Calculated properties

* Pr4BiPdTe3 (praseodymium bismuth palladium telluride) in R3m, No. 160: r²SCAN+rVV10 (remark: 4f moments left out) net moment 0.00 μB/formula unit
* LiFe3Cl8 (lithium iron chloride) in C2/m, No. 12: r²SCAN+U+rVV10 total magnetic moment per formula unit 0.00 μB
* Zr2Fe3Au intermetallic in P6_3/mmc, No. 194: r²SCAN magnetic moment 0.00 μB per formula unit
* Ni2Ga2Al intermetallic in P-3m1, No. 164: r²SCAN total spin moment 0.00 μB/formula unit